Computed values

Formula  Symmetry  Functional  Linear thermal expansion coefficient along the a axis at 300 K from a machine-learning potential [×10⁻⁶ K⁻¹]  b-axis CTE at 300 K (ML potential) [×10⁻⁶ K⁻¹]  Linear thermal expansion coefficient αc at 300 K calculated with a machine learning interatomic potential [×10⁻⁶ K⁻¹]
HgAuYb  P6̄2m, hexagonal  PET-OMat, quasi-harmonic to first order, on a structure that the potential relaxed and DFT didn't  7.2  7.2  45.2